r2SCAN+rVV10 gives ordered CsK0.5Li0.5Te (No. 72) a Cs 5p PDOS per atom integrated over occupied states of 6.0, a centroid of the occupied Cs 5p PDOS (E_VBM = 0) of -8.58 eV, a K 3p PDOS per atom integrated over occupied states of 6.0, a centroid of the occupied K 3p PDOS (E_VBM = 0) of -13.76 eV, a Te 5s PDOS per atom integrated over occupied states of 1.8 and a centroid of the occupied Te 5s PDOS (E_VBM = 0) of -9.11 eV. r2SCAN+U gives NiInGaF6 (No. 149) a Ni 3d PDOS per atom integrated over occupied states of 8.1, a centroid of the occupied Ni 3d PDOS (E_VBM = 0) of -3.18 eV, an In 5s PDOS per atom integrated over occupied states of 1.9, a centroid of the occupied In 5s PDOS (E_VBM = 0) of -0.90 eV, an In 5p PDOS per atom integrated over occupied states of 0.3 and a centroid of the occupied In 5p PDOS (E_VBM = 0) of -4.55 eV. r2SCAN+U+rVV10 predicts that MgV8O20 (No. 6) has a V 3d PDOS per atom integrated over occupied states of 2.9, a normalized first moment of the occupied V 3d projected density of states about EF of -4.95 eV, an O 2p PDOS per atom integrated over occupied states of 4.7 and a normalized first moment of the occupied O 2p projected density of states about EF of -4.32 eV. r²SCAN predicts that VW4Al (No. 12) has a V 3d PDOS per atom integrated over occupied states of 3.9, a normalized first moment of the occupied V 3d projected density of states about EF of -1.82 eV, a W 5d PDOS per atom integrated over occupied states of 5.0, a normalized first moment of the occupied W 5d projected density of states about EF of -2.73 eV, an Al 3p PDOS per atom integrated over occupied states of 2.5 and a normalized first moment of the occupied Al 3p projected density of states about EF of -3.53 eV. r²SCAN predicts that NbCoAs2 (No. 62) has a Nb 4d PDOS per atom integrated over occupied states of 4.4, a normalized first moment of the occupied Nb 4d projected density of states about EF of -2.84 eV, a Co 3d PDOS per atom integrated over occupied states of 7.9, a normalized first moment of the occupied Co 3d projected density of states about EF of -1.92 eV, an As 4s PDOS per atom integrated over occupied states of 1.6 and a normalized first moment of the occupied As 4s projected density of states about EF of -11.83 eV.